crystal  symmetry  system  functional  remark  result
Hf₂CoCuGe₂  P3m1  -  HSE06  -  calculated VBM–CBM gap 0.00 eV
potassium hexabromoplatinate(IV) (K₂PtBr₆)  P4/mnc  +1.5% (001) biaxial strain  PBEsol  doubtful  conduction-band effective mass 0.61 m_e
Ta₇Nb₅  Immm  -  r2SCAN  -  Fermi-level DOS projected onto Ta 5d orbitals (per eV per Ta atom) 1.09; Fermi-level DOS projected onto Nb 4d orbitals (per eV per Nb atom) 1.14
NaCeP₂Se₆  P2₁/c  -  r2SCAN+rVV10  -  magnetic moment at the Ce site 1.00 μB
Rb₂ZrIBr₅  I4mm  -  r2SCAN+rVV10  -  calculated E_g (direct) 2.53 eV; calculated band gap in the presence of spin-orbit coupling 2.29 eV
CaHfSe₃  P6₃/mmc  -  HSE06  -  calculated band gap in the presence of spin-orbit coupling 0.09 eV
Sc10Ge3Te3  P-62m  -  r2SCAN  -  G 50.3 GPa; elastic modulus (E) 125 GPa; lateral contraction ratio ν 0.24; D_calc 5.11 g/cc; B 81.2 GPa; Ranganathan–Ostoja-Starzewski anisotropy index 0.09
Y2VO4(PO4)  I-4m2  -  r2SCAN  -  maximum phonon wavenumber 1104 1/cm; highest zone-centre LO frequency 1104 1/cm; average phonon frequency 436 1/cm; Debye temp. (from avg. phonon frequency) 836 K; largest frequency gap in the phonon band structure 198 1/cm; zero-point vibrational energy 81.1 meV/atom
Ca₂NiCu₃Ge₄  P4̄m2  -  r2SCAN  -  K_0 91 GPa
Mn₂O₃F  Amm2  -  r2SCAN+U  -  principal EFG component V_zz at the F site -11.2 ×10²¹ V/m²; η_Q(F) 0.17
Sc₂Au₃Ga₅  Cmc2₁  -  r2SCAN  -  maximum phonon frequency ω_max at the Gamma point (no NAC) 228 1/cm; lowest optical phonon frequency 36 1/cm; Sc vibrational wavenumber (in phase with its own images) 165 1/cm
CuAlP₂S₆  R3  -  r2SCAN+rVV10 and r2SCAN  -  max. longitudinal piezo coefficient e 0.19 C/m2; maximum longitudinal piezoelectric strain coefficient 4.0 pC/N; max. piezo charge constant d (shear mode) 7.8 pC/N; hydrostatic charge coefficient d_h (absolute value) 2.2 pC/N; largest longitudinal open-circuit electric field per unit uniaxial stress 66.4 mV m/N; highest thickness coupling coefficient k_t² 0.7 %